First-principles data

r2SCAN meta-GGA run on radium azide (C2/m) finished: total spin moment = 0.00 μB/formula unit
r2SCAN meta-GGA run on Hg2MnAlO5 (Ima2) (remark: another spin order may be lower) finished: total spin moment = 4.00 μB/formula unit
r2SCAN meta-GGA run on Pr6N5 (C2/m) (remark: 4f moments left out; the magnetic order is undecided) finished: total spin moment = 0.95 μB/formula unit
GGA-PBE run on LiFeS2O8 (C2/m) (remark: another spin order may be lower) finished: total spin moment = 5.00 μB/formula unit
r2SCAN meta-GGA run on SrAcRh (Pmmn) finished: total spin moment = 0.00 μB/formula unit
r2SCAN meta-GGA run on LiLaSbAs (P4/nmm) finished: total spin moment = 0.00 μB/formula unit
r2SCAN+rVV10 run on Hf2NiSb2 (I-42d) finished: total spin moment = 0.00 μB/formula unit
HSE06 hybrid DFT run on Zn4Se3S (R3m) finished: total spin moment = 0.00 μB/formula unit
r2SCAN meta-GGA run on Sc6MoO12 (R-3) finished: total spin moment = 0.00 μB/formula unit
r2SCAN+rVV10 run on Cd14SnSe16 (Cm) finished: total spin moment = 0.00 μB/formula unit
SCAN+rVV10 run on stannite copper cobalt tin selenide finished: total spin moment = 0.00 μB/formula unit
GAM run on β-RbCrCl3 (C2/m) (remark: not the ground state) finished: total spin moment = 4.0 μB/formula unit
r2SCAN+U run on Mn3SiO8 (C2/c) finished: total spin moment = 0.00 μB/formula unit
r2SCAN meta-GGA run on Y6Cu11O24 (P-1) finished: total spin moment = 3.00 μB/formula unit
r2SCAN+rVV10 run on In2ThSe3 (P21/m) finished: total spin moment = 0.00 μB/formula unit
r2SCAN meta-GGA run on Tl2Cu2ZrTe4 (P42/mcm) finished: total spin moment = 0.00 μB/formula unit